Calculated properties

r²SCAN predicts that Ag2La2ON3 (Pm) has a cell volume V of 120.9 Å³ and a number of atoms in the cell of 8. PET-OMat-S (machine-learned potential) predicts that L12 CrPt$_3$ (Pm$\bar{3}$m) has a cell volume V (4 atoms) of 59.80 Å³.